Simulation summary

We ran DFT (r2SCAN) on tetragonal ZnNi(CN)$_{2}$ (P$\bar{4}$m2, No. 115) (remark: the magnetic order is undecided) and found that its largest atomic moment is 0.24 μB, its magnetisation is 0.00 T, its size of the spin polarisation at Fermi level is 0.0 % and its lead of parallel spins over the best other order is -3 meV per magnetic atom.

When MoS$_{2}$-based alloy (WS$_{2}$ fraction: 50%, dopant: Ta, doping level: 10^20.61/cm³, growth temp.: 1100 °C, anion share: 0.8) is calculated with r²SCAN (remark: in holes, at the solubility limit), the log10 of the doping limit per cm³ is 20.84.